Computed values

CP3Se3Y8 (R-3m, rhombohedral) / r²SCAN / main component Vzz of the EFG tensor at C: 0.13 ×10²¹ V/m² / C quadrupolar asymmetry parameter ηQ: 0.00 / main component Vzz of the EFG tensor at P: 0.67 ×10²¹ V/m² / P quadrupolar asymmetry parameter ηQ: 0.65 / main component Vzz of the EFG tensor at Se: 1.03 ×10²¹ V/m² / Se quadrupolar asymmetry parameter ηQ: 0.43
NiRhY (Imma, orthorhombic) / r²SCAN / enthalpy of formation: -0.60 eV/atom
CuO8P2Zn2 (P-1, triclinic) / r²SCAN / average volume per atom: 11.1 Å3/atom
CaLaO6Pu (P-31c, trigonal) / r2SCAN+U / average Ca Bader charge: 1.59 e / average La Bader charge: 2.27 e / average Pu Bader charge: 2.75 e / average O Bader charge: -1.10 e
NiS6V3 (P-1, triclinic) / HSE06 / largest principal hole effective mass: 7.6 mₑ / DOS effective mass m*_DOS (holes): 1.2 mₑ / effective valence band density of states (300 K): 3.4e+19 per cm³
C18H18Cl2N2O2 (P-1) / HSE06 / calculated bandgap energy: 3.77 eV
vacancy-ordered double perovskite Rb2PdBr6 (Fm-3m) / r2SCAN+rVV10 / ratio of bulk modulus to shear modulus: 1.96 / longitudinal sound velocity: 2.62 km s⁻¹ / shear wave velocity: 1.45 km s⁻¹ / vm: 1.61 km s⁻¹ / ΘD: 154 K / glass limit of κ_lat: 0.31 W/mK
P63/mmc MoTe2(0001) on Cmc21 Al4CO4(110) / r2SCAN+rVV10 with HSE06 band edges / valence-band edge of MoTe2 above that of Al4CO4: 1.89 eV / conduction-band edge of MoTe2 above that of Al4CO4: -2.11 eV
ScZr2Pd2 (P4/mbm) / r²SCAN (remark: metallic, and in good metals electrons carry most of the heat) / ratio of bulk modulus to shear modulus: 3.64 / longitudinal sound velocity: 4.84 km s⁻¹ / shear wave velocity: 2.17 km s⁻¹ / vm: 2.45 km s⁻¹ / ΘD: 269 K / glass limit of κ_lat: 0.70 W/mK
Co2La6Pd (P-31m, trigonal) / r2SCAN+rVV10 / absolute value of the nuclear quadrupole coupling constant of cobalt: 2.89 MHz / position of the highest-frequency peak in the cobalt NQR spectrum: 0.619 MHz / main component Vzz of the EFG tensor at Pd: -1.71 ×10²¹ V/m² / Pd quadrupolar asymmetry parameter ηQ: 0.00 / absolute value of the nuclear quadrupole coupling constant of palladium: 27.2 MHz / position of the highest-frequency peak in the palladium NQR spectrum: 8.17 MHz
SrZnOS (Cmc21) / r²SCAN / main component Vzz of the EFG tensor at S: 5.30 ×10²¹ V/m² / S quadrupolar asymmetry parameter ηQ: 0.99 / absolute value of the nuclear quadrupole coupling constant of sulfur: 8.90 MHz / position of the highest-frequency peak in the sulfur NQR spectrum: 5.13 MHz
Ga6N5As (P31m) / r²SCAN / enthalpy of formation: -0.46 eV/atom